Simulation summary

Ga₃ZnEu (Pm3̄m, cubic) / PBE+U / unit cell volume (Z = 3): 309.9 Å³
AlGaAs₂ (P3m1, trigonal) / DFT-LDA / unit cell volume: 89.41 Å³ / number of formula units Z: 1 / volume per atom: 22.35 Å³
MgSc2SeS2Te (P1) / SevenNet-0 (machine-learned potential) / unit cell volume: 210.2 Å³ / number of atoms in the cell: 7
BiNO2F6 (Cmmm) / HSE06+D3 (remark: doubtful: two programs disagree under rev-vdW-DF2) / unit cell volume: 295.2 Å³ / number of atoms in the cell: 20 / volume per atom: 14.76 Å³
stannite SnCu₂BeS₄ / HSE06 hybrid DFT / unit cell volume: 296.0 Å³ / number of atoms in the cell: 16
RuFe₃Sc₂ (P6₃/mmc, hexagonal) / r2SCAN meta-GGA / unit cell volume: 181.6 Å³ / number of atoms in the cell: 12 / volume per atom: 15.13 Å³
MgNa₂Br₂Cl₂ (I4/mmm, tetragonal) / DFT-LDA / unit cell volume: 338.3 Å³ / number of atoms in the cell: 14
GaInNAs (P3m1, trigonal) / PET-OMat-S (machine-learned potential) / unit cell volume (4 atoms): 78.10 Å³
Ga₃PAsSb (P3m1, trigonal) / PBE+D3 / unit cell volume: 145.6 Å³ / number of atoms in the cell: 6
cubic perovskite SnSrO₃ / DFT (PBE) / unit cell volume (5 atoms): 69.53 Å³ / volume per atom: 13.91 Å³
B2 CoHf (Pm-3m) / PW91 / unit cell volume (Z = 1): 31.37 Å³
Pb₂Ra₅Te₄ (R3̄m, rhombohedral) / optB86b-vdW / unit cell volume (hexagonal axes): 1464 Å³ / number of atoms in the cell: 33 / volume per atom: 44.36 Å³
Rh₈Nb (I4/mmm, tetragonal) / r2SCAN meta-GGA / unit cell volume (Z = 2): 253.8 Å³
TiZr₂HfC₂N₂ (Cmmm, orthorhombic) / DFT (PBEsol) / unit cell volume (16 atoms): 184.0 Å³
Ag₃Ta (P6̄m2, hexagonal) / r2SCAN meta-GGA / unit cell volume (Z = 1): 69.70 Å³
Sn₉Pd₆Zr₅ (P222₁, orthorhombic) / r2SCAN meta-GGA / unit cell volume: 881.2 Å³ / number of atoms in the cell: 40
Zn₃IrCa (Pnma, orthorhombic) / r2SCAN meta-GGA / unit cell volume (Z = 4): 383.2 Å³ / volume per atom: 19.16 Å³
MnBr₂Cl (Ama2, orthorhombic) / r²SCAN+rVV10 / unit cell volume (Z = 4): 416.9 Å³
KCsSiF₆ (F4̄3m, cubic) / BLYP / unit cell volume: 698.4 Å³ / number of atoms in the cell: 36
Sn₂GeSe₃ (P3̄m1, trigonal) / DFT (PBE) / unit cell volume (6 atoms): 156.0 Å³
AgCu₃Mg₄Sb₄ (P4̄3m, cubic) / DFT-LDA / unit cell volume (12 atoms): 234.2 Å³
Al₂Ru₂La (I4/mmm, tetragonal) / rMS-RPBEl / unit cell volume: 191.6 Å³ / number of atoms in the cell: 10
rock-salt PbTe (Fm3̄m, cubic) / PET-OMat-S (machine-learned potential) / unit cell volume (8 atoms): 284.0 Å³
C₆H₆N₂OS₂ (P2₁, monoclinic) / HSE06+D3(BJ) / unit cell volume: 385.3 Å³ / number of formula units Z: 2 / volume per atom: 11.33 Å³